{"compound": "RbTaOBr2Cl2", "space_group": "C2, No. 5", "method": "r2SCAN+rVV10", "field gradient Vzz (Rb) [×10²¹ V/m²]": 2.73, "field gradient's asymmetry (Rb)": 0.61, "quadrupole coupling size (Rb) [MHz]": 8.81, "highest NQR line (Rb) [MHz]": 4.67, "field gradient Vzz (Ta) [×10²¹ V/m²]": -51.3, "field gradient's asymmetry (Ta)": 0.12}
{"compound": "Mg5CdS6", "space_group": "C2/m, No. 12", "method": "DFT (r2SCAN)", "field gradient Vzz (Cd) [×10²¹ V/m²]": 0.86, "field gradient's asymmetry (Cd)": 0.28}